According to r²SCAN, Sn2Pd4ScMg in R-3m, No. 166 has a cell volume V (hexagonal axes, Z = 3) of 411.1 Å³.
At the PET-OMAD-S (machine-learned potential) level, GaInScN3 in P21/m, No. 11 shows a unit cell volume of 132.7 Å³ and a number of formula units Z of 2.
At the PBEsol level, ordered SrSe0.5Te0.5 in P4/mmm, No. 123 shows a unit-cell volume (4 atoms) of 132.6 Å³ and a volume per atom of 33.16 Å³.
According to LDA, In4PAsSb2 in R3m, No. 160 has a unit-cell volume (hexagonal axes) of 717.7 Å³ and a number of formula units Z of 3.
At the PBEsol level, HfZnIn2N4 in Pm, No. 6 shows a unit cell volume (Z = 1) of 115.3 Å³.
At the PBEsol level, GaSc4YN6 in Cmmm, No. 65 shows a cell volume (24 atoms) of 276.5 Å³.
At the r2SCAN+SOC level, Zn2LaSbAs in P4/nmm, No. 129 shows a volume of the conventional unit cell of 227.5 Å³ and a number of atoms in the cell of 10.
According to MACE-MPA-0 (a learned potential that was trained on PBE), at its own relaxed structure and not DFT's, C14 Os2Y has a unit cell volume of 218.2 Å³ and a number of atoms in the cell of 12.
According to LDA, alpha-Ta2C in P-3m1, No. 164 has a unit cell volume of 39.97 Å³ and a number of atoms in the cell of 3.
According to r2SCAN+U, Ta2CuSr3O9 in C2/m, No. 12 has a volume of the conventional unit cell of 388.2 Å³ and a number of atoms in the cell of 30.
At the PET-MAD-S 1.6 (machine-learned potential) level, SnSi5 in Amm2, No. 38 shows a unit cell volume of 535.6 Å³ and a number of formula units Z of 4.
At the r²SCAN level, Tc2NiRu in Cmcm shows a unit-cell volume (Z = 4) of 208.2 Å³.
According to MACE-MPA-0 (machine-learned potential), spinel Zn2SiO4 has a conventional cell volume of 565.2 Å³, a number of formula units Z of 8 and a volume per atom of 10.09 Å³.
At the r²SCAN level, Mn12SiP3 in P1 shows a unit cell volume of 210.6 Å³, a number of formula units Z of 1 and a volume per atom of 13.16 Å³.
At the r²SCAN level, MnAgF3 in Pm-3m, No. 221 (remark: doubtful) shows a unit cell volume of 68.67 Å³, a number of atoms in the cell of 5 and a volume per atom of 13.73 Å³.
According to PBE, Ru3ReTa4 in Im-3m, No. 229 has a cell volume V of 257.3 Å³ and a number of atoms in the cell of 16.
According to r²SCAN, Cs2YMnC6N6 in Fm-3m, No. 225 has a unit cell volume (Z = 4) of 1255 Å³ and a volume per atom of 19.61 Å³.
According to r2SCAN+D3(BJ)-ATM, HfSn2GeN4 in Cm, No. 8 has a cell volume V (16 atoms) of 243.5 Å³.
At the PBEsol level, Pd2Cr in P21/m, No. 11 shows a volume of the unit cell (6 atoms) of 84.25 Å³.
At the PBEsol level, CoAg2Sb8 in P-1 shows a unit-cell volume of 264.8 Å³ and a number of atoms in the cell of 11.
According to vdW-DF2, Pd3Ta2 in Fmmm, No. 69 has a cell volume V (Z = 4) of 351.6 Å³.
According to r²SCAN, Ag3GeS4 in I-42m has a cell volume V of 358.0 Å³ and a number of atoms in the cell of 16.
At the r2SCAN+D3(BJ)-ATM level, InSb3STe5 in Cm shows a conventional cell volume of 629.6 Å³ and a number of formula units Z of 2.
At the r2SCAN+rVV10 level, Mg3K2Cl8 in R-3m, No. 166 shows a conventional cell volume (hexagonal axes) of 1013 Å³ and a number of atoms in the cell of 39.